Calculated properties

## CaS3O10 [No. 14], substitutional C on the O site, crystallographic site 4e, x/a = 0.18, y/b = 0.65, z/c = 0.35
r2SCAN with HSE06 band edges results
remark: further charges may be stable
unpaired electrons (charge +2): 0.00
unpaired electrons (charge +1): 1
unpaired electrons (charge 0): 0.00

## hexagonal ZnS(10-10) [4H polytype]/SrS2(100)
r2SCAN+rVV10 results
work of separation: 0.718 J/m²
shortest distance across: 2.29 Å
interface dipole: 0.534 eV

## InSbTe2 [R-3m]
r2SCAN+rVV10 results
energy of formation: -0.2 eV/atom

## Sr4Cu2O7 [No. 14], vacancy on the O sublattice, 4e site (0.0, 0.51, 0.77), in equilibrium with the decomposition products of the host
r2SCAN with HSE06 band edges results
remark: further charges may be stable
formation energy with Fermi level in mid gap: 0.28 eV

## SrCa2F6 [No. 139], electrons
HSE06 + SOC results
Seebeck coefficient at 300 K (doping 1e+18 per cm³): -422 μV/K
Seebeck coefficient at 300 K (doping 1e+19 per cm³): -229 μV/K
Seebeck coefficient at 300 K (doping 1e+20 per cm³): -78 μV/K

## La2RhGa2 [No. 12]
DFT-r2SCAN results
states at the Fermi level per eV per atom of its element (La 5d): 0.94
states at the Fermi level per eV per atom of its element (La 4f): 0.12
states at the Fermi level per eV per atom of its element (Rh 4d): 0.48
states at the Fermi level per eV per atom of its element (Ga 4s): 0.038
states at the Fermi level per eV per atom of its element (Ga 4p): 0.50

## ZrTaVO6 [No. 102]
r2SCAN+U results
electron mass (in the ab plane): 7.8 m_e
electron mass (along c): 3.0 m_e

## SrRhSn [No. 12]
DFT-r2SCAN results
absorption of a small sphere in water (400 to 700 nm): 24 μm²/μm³
absorption of a small sphere in water (700 to 1350 nm): 4.8 μm²/μm³

## CaPd2Ge2 (103) surface [No. 139], terminated by Pd over Ge
DFT-r2SCAN results
tensile surface stress averaged over directions: 0.5 N/m

## Au4AlGe [No. 15]
DFT-r2SCAN results
colour CIELAB (L*): 88
colour CIELAB (a*): 0.00
colour CIELAB (b*): 3
colour CIELAB (C*): 3

## Ta3Ru4Sn [Pmmm]
DFT-r2SCAN results
mean Bader basin volume (Ta): 13.4 Å³
mean Bader basin volume (Ru): 17.8 Å³
mean Bader basin volume (Sn): 15.8 Å³

## P-6m2 NbN(10-12) on P3121 Te(10-10)
r2SCAN+rVV10 results
shortest distance across: 2.72 Å
interface dipole: -0.36 eV

## MgMnF5 [No. 2], T = 300 K
r2SCAN+U results
frequency below which heat is carried (50%): 72 cm-1
frequency below which heat is carried (90%): 291 cm-1

## AgInSeS [No. 9], holes
HSE06 + SOC results
Seebeck coefficient at 900 K (doping 1e+18 per cm³): 697 μV/K
Seebeck coefficient at 900 K (doping 1e+19 per cm³): 501 μV/K
Seebeck coefficient at 900 K (doping 1e+20 per cm³): 311 μV/K
Seebeck coefficient at 900 K (doping 1e+21 per cm³): 151 μV/K

## crystalline Ti3HfN4/amorphous ZrO2, with 4.5 interfacial O atoms per nm²
DFT-r2SCAN results
remark: a learned potential made the glass
work function of the parted electrode: 5.983 eV

## CaAgScS3 [No. 11]
DFT-r2SCAN results
energy above hull: 80 meV/atom
cohesive energy: 4.67 eV/atom
density: 3.90 g/cm³

## YMgGa [No. 189]
r2SCAN + SOC results
remark: The undoped crystal's own electrons and holes change the coefficient by 10 μV/K or more up to 10²⁰ per cm³ at 300 K, up to 10²¹ at 600 K and up to 10²¹ at 900 K, and the second set's often at heavier doping and lower temperature too. Those values, of which some even have their sign reversed, hang on the overlap, and on giving electrons and holes the same relaxation time. r2SCAN can close a real gap. HSE06 gives these bands no gap
undoped conductivity over relaxation time (300 K): 44 ×10¹⁸ per Ω m s
undoped conductivity over relaxation time (600 K): 45 ×10¹⁸ per Ω m s
undoped conductivity over relaxation time (900 K): 49 ×10¹⁸ per Ω m s

## LiCaCeCl6 [No. 163]
r2SCAN+U results
distance to the next valence band of its spin: 0.00 eV
distance to the valence top of the other spin: 1.89 eV

## LaInS2 [R-3m]
PET-MAD-S 1.6 (machine-learned potential) results
lowest optical phonon at the zone centre (negative if imaginary): 33.32 cm⁻¹

## Gd2Tl [No. 194]
DFT-r2SCAN results
reflectance (450 nm): 41 %
reflectance (550 nm): 47 %
reflectance (633 nm): 51 %
reflectance (650 nm): 51 %

## LuVF7 [No. 11]
r2SCAN+U results
energy above hull: 0.0 meV/atom
density: 4.81 g/cm³

## cubic perovskite BaMoO3 [Pm-3m], (100) surface
DFT-r2SCAN results
remark: on the BaO side of (100), next to Ba and O
energy of H2's fragments side by side in r2SCAN: 0.18 eV

## TaSi2 contact to Si(100)
r2SCAN with HSE06 band edges results
electron barrier: 0.571 eV
hole barrier: 0.548 eV
experiment: TaSi2 on Si: Schottky barrier for electrons = 600 meV (n-type Si), Schottky barrier for holes = 0.52 eV (p-type)

## double perovskite Ba2CaTeO6, holes
r2SCAN + SOC results
Seebeck coefficient at 900 K (doping 1e+18 per cm³): 857 μV/K
Seebeck coefficient at 900 K (doping 1e+19 per cm³): 658 μV/K
Seebeck coefficient at 900 K (doping 1e+20 per cm³): 460 μV/K
Seebeck coefficient at 900 K (doping 1e+21 per cm³): 261 μV/K

## FeCd2Ag [No. 123]
DFT-r2SCAN results
remark: doubtful: the differences between the cells may be largely numerical noise or rounding
lowest optical phonon at the zone centre (negative if imaginary): 51.12 cm⁻¹

## Ti3Ga2 [I4/mmm]
DFT-r2SCAN results
density: 5.88 g/cm³
energy above competing phases: 81 meV/atom
cohesive energy: 4.38 eV/atom
states at Fermi level: 0.63 per eV per atom

## In3MoO7 [No. 4]
r2SCAN+U results
elastic constant (C46): 17.2 GPa

## Ta4CdC3 [No. 194]
BEEF-vdW results
density of states within about 0.4 eV of the Fermi level: 0.292 states/eV per atom

## VIr3In2 [P4/mmm]
DFT-r2SCAN results
field gradient Vzz (V): 1.58 ×10²¹ V/m²
field gradient's asymmetry (V): 0.00
quadrupole coupling size (V): 1.99 MHz
highest NQR line (V): 0.427 MHz
field gradient Vzz (In): -6.20 ×10²¹ V/m²
field gradient's asymmetry (In): 0.00

## Ag2Au8Zn [C2/m]
DFT-r2SCAN results
interband ε2 (3 eV): 6.9
interband ε2 (5 eV): 4.3

## Y2InSi2 [No. 127]
DFT-r2SCAN results
shear modulus: 51.7 GPa
Young's modulus: 127 GPa
Poisson ratio: 0.23
density: 5.32 g/cm³
hydrostatic bulk modulus: 77.6 GPa
universal anisotropy index: 0.49

## Y4N2SeS2 [No. 12], holes
r2SCAN + SOC results
highest power factor over relaxation time (300 K): 6.4 ×10¹⁰ W/(m K² s)
highest power factor over relaxation time (600 K): 17 ×10¹⁰ W/(m K² s)
highest power factor over relaxation time (900 K): 26 ×10¹⁰ W/(m K² s)